PBE+U gives orthorhombic Pr2EuLi4Si4 (Immm) a unit cell volume (Z = 2) of 454.7 Å³ and a volume per atom of 20.67 Å³.
SevenNet-l3i5 (machine-learned potential) predicts that tetragonal Ru2PbBaO6 (P4_2/mcm) has a unit cell volume of 262.2 Å³, a number of atoms in the cell of 20 and a volume per atom of 13.11 Å³.
revTPSS gives monoclinic Ba(IO3)2·H2O (C2/c) a unit cell volume (48 atoms) of 725.3 Å³.
rev-vdW-DF2 predicts that trigonal InGeSbS (P3m1) has a unit cell volume (Z = 1) of 112.9 Å³.
r2SCAN predicts that orthorhombic GaPdSr (Pbcm) has a unit cell volume of 272.6 Å³ and a number of formula units Z of 4.
r2SCAN predicts that hexagonal AlCaGe (P-6m2) has a unit cell volume (Z = 2) of 137.2 Å³.
LDA predicts that hexagonal Co3Zr3GeSi2 (P-6) has a unit cell volume of 127.9 Å³ and a number of formula units Z of 1.
TM gives LaCu4Pd (F-43m) a unit cell volume of 360.2 Å³ and a number of formula units Z of 4.
r2SCAN predicts that triclinic Ga3AlLi4O8 (P1) has a unit cell volume of 169.3 Å³ and a number of formula units Z of 1.
r2SCAN gives hexagonal Ni2Ta (P6/mmm) a unit cell volume (Z = 1) of 38.49 Å³.
r2SCAN+D3(BJ)-ATM gives C3H6N8 (P-1) a unit cell volume (Z = 2) of 285.6 Å³.
PET-OMAD-S+D3(BJ) (machine-learned potential) predicts that kochkarite (PbBi4Te7) (P-3m1) has a unit cell volume (12 atoms) of 379.0 Å³.
HSE06 predicts that monoclinic Ta3Ti (C2/m) has a unit cell volume of 142.7 Å³ and a number of atoms in the cell of 8.
HSE06+D3 gives KSbO3 (R-3) a unit cell volume (hexagonal axes) of 446.1 Å³ and a number of formula units Z of 6.
r2SCAN+rVV10 gives monoclinic SnHgCs2S4 (P2/c) a unit cell volume of 530.4 Å³ and a number of atoms in the cell of 16.
HSE06 predicts that orthorhombic InLa2N (Cmcm) has a unit cell volume of 389.3 Å³ and a number of atoms in the cell of 16.
vdW-DF3-opt2 gives orthorhombic PdYMgSi2 (F222) a unit cell volume (20 atoms) of 354.7 Å³.
r2SCAN gives MoN (P63/mmc) a unit cell volume of 79.92 Å³, a number of formula units Z of 4 and a volume per atom of 9.990 Å³.
r2SCAN predicts that orthorhombic La3Ge3Si (Imm2) has a unit cell volume (Z = 2) of 352.5 Å³.
PET-OMat-S (machine-learned potential) gives monoclinic Sn2Ni2Sb (P2_1/m) a unit cell volume (10 atoms) of 194.4 Å³.
r2SCAN predicts that monoclinic TcTa4Y10LaO28 (P2) has a unit cell volume of 587.4 Å³ and a number of formula units Z of 1.
r2SCAN+rVV10 predicts that Sn8Se7S (P1) has a unit cell volume of 430.7 Å³ and a number of atoms in the cell of 16.
TM gives rhombohedral Cu3Ca2Sb (R-3m) a unit cell volume (hexagonal axes) of 335.2 Å³ and a number of formula units Z of 3.
PET-MAD-S 1.6 (machine-learned potential) gives PbCl2 (P42/mnm) a unit cell volume (Z = 2) of 202.3 Å³.